[DFT-PBEsol] orthorhombic KNaCd₂BiAs (Imm2, No. 44): volume of the unit cell = 679.9 Å³, number of formula units Z = 4
[DFT (r2SCAN)] orthorhombic Ho₂CrS₄ (Pca2₁, No. 29): volume of the unit cell (Z = 8) = 1175 Å³
[DFT (r2SCAN)] FeNbF6 (Fm-3m): volume of the unit cell (32 atoms) = 510.9 Å³
[DFT (r2SCAN)] trigonal Rh₂Cu (P3̄m1, No. 164): volume of the unit cell = 39.42 Å³, number of formula units Z = 1
[DFT (r2SCAN)] orthorhombic Ta₃Cu (Cmmm, No. 65): volume of the unit cell = 132.4 Å³, number of formula units Z = 2
[r²SCAN+rVV10] tetragonal Sr₂IrN (I4̄2d, No. 122): volume of the unit cell (Z = 4) = 423.8 Å³
[DFT (r2SCAN)] Ti3Ag (P4/nmm): volume of the unit cell (8 atoms) = 137.8 Å³
[r²SCAN+U] orthorhombic Cs₇Co₂O₆(O₂)₂ (Fmmm, No. 69): volume of the unit cell = 1772 Å³, number of atoms in the cell = 76, volume per atom = 23.32 Å³